DFT results

[r²SCAN+rVV10] orthorhombic AlGaN2(010) on hexagonal Ti(10-11), which rearranged (remark: this method missed its lab check): out-of-plane optical permittivity ε_∞,⊥ of the film = 4.75
[r²SCAN+rVV10] cubic MgAl2O4(100) on α-Al(100) (remark: this method missed its lab check): out-of-plane optical permittivity ε_∞,⊥ of the film = 2.94
[r²SCAN+rVV10] rhombohedral LaAlO3(01-12) (distorted by relaxation) on orthorhombic perovskite SrRuO3(010) (remark: this method missed its lab check): out-of-plane optical permittivity ε_∞,⊥ of the film = 4.42
[r²SCAN+rVV10] orthorhombic perovskite YScO3(100) on face-centered cubic Rh(110) (remark: this method missed its lab check): out-of-plane optical permittivity ε_∞,⊥ of the film = 4.43